First-principles data

compound	symmetry	theory	result
IrRhNiAl₃	P3m1, No. 156	vdW-DF-C09	unit cell volume 78.45 Å³; number of atoms in the cell 6
SrCaCdTeO₆	Cm, No. 8	r2SCAN	unit cell volume 267.8 Å³; number of formula units Z 2; volume per atom 13.39 Å³